Computed values

According to CHGNet 0.3.0 (machine-learned potential), Gd2CrO6 (I-42m, #121) has a cell volume V (18 atoms) of 259.2 Å³ and a volume per atom of 14.40 Å³.
At the r2SCAN meta-GGA level, Sr2Pt4Si3 (I-4m2, #119) shows a cell volume V of 351.0 Å³ and a number of formula units Z of 2.
At the vdW-DF-cx level, CaCu2InS4 (I-42m, #121) shows a cell volume V (Z = 2) of 313.0 Å³ and a volume per atom of 19.56 Å³.
According to SevenNet-l3i5+D3(BJ) (machine-learned potential), C12H8O4S4 (C2221, #20) has a cell volume V of 1187 Å³ and a number of atoms in the cell of 112.
According to rVV10, CdAt2 (P-3m1) has a cell volume V of 118.6 Å³ and a number of atoms in the cell of 3.
At the r2SCAN+D3(BJ) level, Ga3Se2S (P3m1, #156) shows a cell volume V (12 atoms) of 281.1 Å³.
According to vdW-DF, NiCu3O6 (Cmmm, #65) (remark: doubtful) has a cell volume V (Z = 2) of 215.4 Å³ and a volume per atom of 10.77 Å³.
At the optB86b-vdW level, Bi2I4O13 (P212121, #19) shows a cell volume V of 1183 Å³, a number of atoms in the cell of 76 and a volume per atom of 15.57 Å³.
According to r2SCAN meta-GGA, MgZnO2 (Cm, #8) has a cell volume V of 188.8 Å³ and a number of formula units Z of 4.
At the GAM level, CaAgAs (P-6m2) shows a cell volume V of 217.7 Å³ and a number of atoms in the cell of 9.
According to BEEF-vdW, Cd3PCl3 (Pm, #6) has a cell volume V (7 atoms) of 219.1 Å³.
According to HSE06 hybrid DFT, Mo2WPt6Cu2Ni (Amm2) has a cell volume V (Z = 2) of 339.8 Å³.
According to DFT (PBEsol), Mg5Cd3S8 (P-4) has a cell volume V of 373.2 Å³, a number of formula units Z of 1 and a volume per atom of 23.32 Å³.
At the r2SCAN+D3(BJ) level, ordered Hf0.25Zr0.25Ti0.5S2 (P2/m, #10) shows a cell volume V (12 atoms) of 248.8 Å³.
At the r2SCAN meta-GGA level, LaInTe2 (R-3m) shows a cell volume V (hexagonal axes, Z = 3) of 449.9 Å³ and a volume per atom of 37.49 Å³.
According to r2SCAN+rVV10, Sr2TcO4 (I4/mmm, #139) has a cell volume V (Z = 2) of 193.3 Å³.